Crystal	Space group	Theory	Remark	Result
Ba2CeThO6 (barium cerium thorium oxide)	P21/c	r²SCAN	-	electric field gradient V_zz at Ba -8.80 ×10²¹ V/m²; η of the EFG at Ba 0.08; magnitude of C_Q(Ba) 50.2 MHz; max. NQR freq. (Ba) 25.1 MHz; electric field gradient V_zz at Ce 3.54 ×10²¹ V/m²; η of the EFG at Ce 0.78
HfRh3Zn2	P-3m1	r²SCAN	-	D(E_F) 0.28 per eV per atom
PbCdZnF6	P-31c	r²SCAN	-	magnitude of C_Q(Zn) 1.93 MHz; max. NQR freq. (Zn) 0.579 MHz; electric field gradient V_zz at F -6.25 ×10²¹ V/m²; η of the EFG at F 0.24
amorphous Hf0.4Si0.36Al0.24O0.844N0.691	-	r2SCAN+rVV10	a learned potential made the glass	mass density ρ_m 6.131 g/cc; elastic modulus 158.690 GPa; mean coordination of the cations 4.849; avg. bond length 1.944 angstrom; formation energy relative to the pure elements -2.398 eV/atom